crystal  symmetry  system  functional  remark  result
NaAuThSe3  Cmcm  -  r²SCAN+rVV10 shifted to the HSE06 gap  -  RI (long-wavelength limit) 2.69; high-frequency relative permittivity 7.26; 589 nm refractive index 3.01; optical anisotropy Δn in the long-wavelength limit 0.139; 589 nm birefringence 0.245; direct absorption onset at α = 1 μm⁻¹ 2.27 eV
Cu2ZnSiS2Se2  Fmm2  (001) in-plane biaxial strain of -1%  DFT-r2SCAN  -  atomic volume 19.3 Å³ per atom
(100)-oriented RhSbS surface  P2_13  -  r²SCAN+rVV10  -  γ_surf 1.30 J/m²
NbPtS3Se  P3m1  -  LDA (VWN)  -  calculated E_gap 0.00 eV
SrRuAgP  P4/nmm  -  DFT-r2SCAN  -  DOS at the Fermi level 0.47 per eV per atom
Ta2Ni3Si  R-3m  -  DFT-r2SCAN  -  N_5d(EF) of Ta in states/(eV·Ta atom) 0.63; N_3d(EF) of Ni in states/(eV·Ni atom) 0.38; N_3p(EF) of Si in states/(eV·Si atom) 0.18
Sb(0001) on ZnO(11−20) (wurtzite structure)  -  -  r²SCAN+rVV10  this method failed a lab check: a work of adhesion's change between two substrates  interfacial work of separation 0.58 J/m²; Wad (capped at 2γ_metal) 0.58 J/m²; θc 22 degrees
LiTaSF4  Imm2  -  r²SCANh  -  calculated E_gap 4.67 eV
crystalline VAlN2 electrode on a-ZrO2  -  -  r²SCAN with HSE06 band edges  a learned potential made the glass; doubtful  p-type Schottky barrier height 4.183 eV
YSc2Zn6  P6/mmm  -  DFT-r2SCAN  -  unscreened free-electron (Drude) plasma energy 5.20 eV; minimum unscreened ħω_p over polarizations 4.42 eV; first (lowest) plasmon energy 13.69 eV; localised surface plasmon Q factor (−ε1/ε2) for 633 nm light 0.55; solar absorptance of an opaque sample 40 %; light transmittance τv of a 10 nm layer 43 %
Hf2Ni2Sn  P4_2/mnm  -  DFT-r2SCAN  -  G-modulus 78 GPa; elastic modulus 200 GPa
ScIr2In  Fm-3m  -  DFT-HSE06  -  ΔEf -0.86 eV atom⁻¹
LiAc2Pt4Si3  P-4m2  -  DFT-r2SCAN  -  absorption cross section per unit volume of a small sphere in water from 400 to 700 nm 23 μm²/μm³; absorption cross section per unit volume of a small sphere in water from 700 to 1350 nm 7.5 μm²/μm³
Zr9VO20  P1  -  r²SCAN+U  -  calculated band gap of the nonpolar reference structure 1.11 eV
Hg2CdSeTe2  P3m1  -  PET-OMat-S (machine-learned potential)  -  single-crystal elastic constant C44 12.83 GPa; ν_VRH 0.324; polycrystalline longitudinal sound velocity 2.869 km/s; vt (polycrystal) 1.463 km/s; Debye temperature derived from elastic moduli 149.9 K
LiLuS2  P-3m1  -  DFT (LDA)  -  calculated min. direct gap 2.493 eV
MnRu2As  Fm-3m  -  DFT-r2SCAN  -  Bader volume averaged over Mn sites 9.6 Å3; Bader volume averaged over Ru sites 15.3 Å3; Bader volume averaged over As sites 13.9 Å3
PbFCl-type NdSeF  -  -  DFT-r2SCAN  -  ΔEf -3.23 eV atom⁻¹
YScCTe  P6_3mc  -  DFT-r2SCAN  -  principal component of the electric field gradient at the carbon site 0.26 ×10²¹ V/m²; ηQ(C) 0.00; principal component of the electric field gradient at the tellurium site 8.51 ×10²¹ V/m²; ηQ(Te) 0.00
MnGeTeO6  P312  -  r²SCAN+U and HSE06  -  highest polar longitudinal optical phonon frequency 746 cm⁻¹
Rh5InAl4  P4/mmm  -  BEEF-vdW  doubtful: it includes the strain energy of another functional's geometry  ΔEf -0.94 eV atom⁻¹
Ba0.5Sr0.5ZrO3–BaHf0.75Sn0.25O3 heterointerface, (001) orientation, at the in-plane lattice constant of BaHf0.75Sn0.25O3  -  -  a dielectric-dependent hybrid + spin-orbit coupling  this method failed a lab check: barrier for electrons  conduction band step from the first layer to the second layer 0.496 eV
GaSiAsSe  R3m  -  r²SCAN+D4  -  G-modulus 22 GPa; elastic modulus 55 GPa
NaLiZrF6  P312  -  DFT-PBEsol  doubtful  average electron effective mass 5.67 m_0